Computed values

When TiCo2Al intermetallic (No. 123) is calculated with r²SCAN, the conventional cell volume (Z = 1) is 48.44 Å³.

When Ta3Mo2 intermetallic (No. 139) is calculated with r²SCAN, the conventional cell volume is 169.0 Å³ and the number of formula units Z is 2.

When the aluminum tantalum oxide AlTaO4 (No. 5) is calculated with PBE, the conventional cell volume (36 atoms) is 422.3 Å³ and the volume per atom is 11.73 Å³.

When the chromium tantalum nitride CrTaN2 (No. 194) is calculated with PBEsol, the conventional cell volume is 76.64 Å³ and the number of formula units Z is 2.

We ran vdW-DF-cx on the tantalum selenide TaSe2 (No. 194) and found that its conventional cell volume is 127.3 Å³ and its number of formula units Z is 2.

We ran r2SCAN+rVV10 on the tantalum selenide Ta4Se9 (No. 63) and found that its conventional cell volume is 1204 Å³, its number of formula units Z is 4 and its volume per atom is 23.15 Å³.

We ran r2SCAN+rVV10 on the yttrium aluminum selenide YAl3Se6 (No. 2) and found that its conventional cell volume is 2013 Å³ and its number of atoms in the cell is 80.

We ran PBE on the thallium bismuth selenide TlBiSe2 (No. 166) and found that its conventional cell volume (hexagonal axes, 12 atoms) is 369.7 Å³ and its volume per atom is 30.81 Å³.

When the copper indium aluminum oxide Cu3In2AlO6 (No. 12) is calculated with optB88-vdW, the conventional cell volume (24 atoms) is 311.9 Å³ and the volume per atom is 13.00 Å³.

We ran r²SCAN on Hf5Sn2 intermetallic (No. 63) and found that its conventional cell volume is 627.5 Å³ and its number of formula units Z is 4.

We ran PBEsol on the aluminum cobalt boride AlCoB (No. 129) and found that its conventional cell volume is 60.63 Å³ and its number of formula units Z is 2.

When AgAl3 intermetallic (No. 15) is calculated with HSE06, the conventional cell volume is 267.7 Å³ and the number of atoms in the cell is 16.

We ran r²SCAN on CsCaLu(CN2)F4 (Pnma) and found that its conventional cell volume (Z = 4) is 778.4 Å³.

When CaRu2GeAs (No. 107) is calculated with vdW-DF3-opt1, the conventional cell volume is 178.3 Å³ and the number of atoms in the cell is 10.

When VW (I41/amd) is calculated with MACE-MPA-0 (machine-learned potential), the conventional cell volume is 239.6 Å³, the number of formula units Z is 8 and the volume per atom is 14.98 Å³.

We ran r2SCAN+D4 on rhombohedral Sb and found that its conventional cell volume (hexagonal axes, 6 atoms) is 184.5 Å³.